With r2SCAN+U+rVV10, we obtain for the rubidium yttrium vanadium chloride RbYVCl₆ (No. 163) a cell volume of 549.2 Å³ and a number of formula units Z of 2.

With r2SCAN+rVV10, we obtain for the rubidium zinc bromide RbZnBr₃ (No. 36) a cell volume of 642.4 Å³ and a number of atoms in the cell of 20.

Calculations on antifluorite Mg₂Si with MACE-MPA-0+D3(BJ) (machine-learned potential) yield a cell volume of 243.2 Å³ and a number of formula units Z of 4.

Calculations on the La-Zn compound LaZn (No. 221) with PET-OMAD-S (machine-learned potential) yield a cell volume of 49.72 Å³ and a number of formula units Z of 1.

Calculations on the scandium sodium vanadium oxide ScNaV₂O₇ (No. 5) with r2SCAN-L yield a cell volume (Z = 2) of 299.2 Å³.

Calculations on C₇H₇BrN₂O (No. 2) with rVV10 yield a cell volume of 376.6 Å³ and a number of atoms in the cell of 36.

With DFT-PBEsol, we obtain for the Nb-V-Au compound Nb₃VAu₂ (No. 2) a cell volume of 197.6 Å³, a number of formula units Z of 2 and a volume per atom of 16.47 Å³.

With PET-MAD-S 1.6+D3(BJ) (machine-learned potential), we obtain for Cl₂Cs₂F₂KRb (No. 10) a cell volume of 254.3 Å³ and a number of formula units Z of 1.

Calculations on orthorhombic LiO₅PTi with r2SCAN+rVV10 yield a cell volume (32 atoms) of 337.3 Å³ and a volume per atom of 10.54 Å³.

With PET-MAD-S 1.6 (machine-learned potential), we obtain for the calcium palladium tin germanide CaPdSnGe (No. 36) a cell volume (16 atoms) of 336.2 Å³.

With DFT-PBEsol, we obtain for GeHfN₂O (No. 107) a cell volume (Z = 2) of 152.2 Å³ and a volume per atom of 15.22 Å³.

With r2SCAN+rVV10, we obtain for Pd2AuTe6 (P-31m) a cell volume (9 atoms) of 223.9 Å³ and a volume per atom of 24.88 Å³.

With DFT-PBE, we obtain for MnP-type GePt a cell volume of 135.0 Å³ and a number of atoms in the cell of 8.

With DFT-r2SCAN, we obtain for the Re-Ru-Os compound ReRuOs₂ (No. 63) a cell volume (16 atoms) of 224.3 Å³.

With r2SCAN+rVV10, we obtain for In5Se5Br (Pmn21) a cell volume of 589.6 Å³, a number of atoms in the cell of 22 and a volume per atom of 26.80 Å³.

Calculations on AsO₈VY₂ (No. 82) with DFT-r2SCAN yield a cell volume of 282.2 Å³ and a number of formula units Z of 2.

With PET-MAD-S 1.6 (machine-learned potential), we obtain for HfPb2Si3N8 (C2) a cell volume of 354.0 Å³ and a number of atoms in the cell of 28.

With DFT (LDA), we obtain for the tin platinum sulfide SnPtS₄ (No. 10) (remark: doubtful: it relaxed to a cell whose proportions differ from the given one's by over 8%) a cell volume (Z = 1) of 116.1 Å³ and a volume per atom of 19.34 Å³.

With DFT-r2SCAN, we obtain for the Mo-Cu compound MoCu₃ (No. 194) a cell volume (8 atoms) of 101.3 Å³ and a volume per atom of 12.66 Å³.

With DFT-PBEsol, we obtain for AlBN₂ (No. 115) a cell volume of 32.25 Å³ and a number of atoms in the cell of 4.

Calculations on the gallium aluminum antimonide GaAl₂Sb₃ (No. 44) with DFT-r2SCAN yield a cell volume of 352.1 Å³, a number of atoms in the cell of 12 and a volume per atom of 29.35 Å³.

Calculations on the silver manganese oxide AgMnO₂ (No. 194) with DFT-PBE yield a cell volume (8 atoms) of 101.7 Å³ and a volume per atom of 12.71 Å³.

Calculations on the barium strontium lead oxide BaSrPb₂O₆ (No. 44) with DFT-PBEsol yield a cell volume of 305.4 Å³ and a number of formula units Z of 2.

With HSEsol, we obtain for the La-Co-Au-Ga compound LaCoAuGa₂ (No. 129) a cell volume (Z = 2) of 183.2 Å³ and a volume per atom of 18.32 Å³.

Calculations on the hafnium zirconium oxide HfZr₃O (No. 221) with r2SCAN+rVV10 yield a cell volume of 92.35 Å³, a number of formula units Z of 1 and a volume per atom of 18.47 Å³.

Calculations on BaZn3F9 (P6/mmm) with DFT-r2SCAN yield a cell volume of 179.0 Å³ and a number of formula units Z of 1.

With PET-OMat-S (machine-learned potential), we obtain for MnP-type TeZr a cell volume of 197.2 Å³ and a number of formula units Z of 4.

With DFT-PBEsol, we obtain for the Lu-Zn compound Lu₂Zn₁₇ (No. 166) a cell volume (hexagonal axes) of 854.5 Å³ and a number of formula units Z of 3.

With r2SCAN+D3(BJ), we obtain for the scandium rhodium boride Sc₂Rh₆B (No. 225) a cell volume (Z = 4) of 497.9 Å³.

With r2SCAN+U, we obtain for the barium strontium chromium oxide BaSrCrO₄ (No. 11) a cell volume (14 atoms) of 237.3 Å³ and a volume per atom of 16.95 Å³.

Calculations on Cl₄O₂PuRb₂ (No. 12) with DFT-r2SCAN yield a cell volume (18 atoms) of 486.5 Å³.

With DFT-PBEsol, we obtain for TiNi5 (Cmmm) a cell volume (12 atoms) of 131.6 Å³.